{"formula": "ZrW3B4", "sg": "Pmm2", "xc": "LAK", "density of states within about 0.2 eV of the Fermi level [states/eV per atom]": 0.310}
{"formula": "Ge2SiAs3", "sg": "C2/m", "xc": "r²SCAN+rVV10", "hole mass (at 4° from a) [m_e]": 0.19, "hole mass (along b) [m_e]": 0.59, "hole mass (at 4° from the normal to the ab plane) [m_e]": 3.9}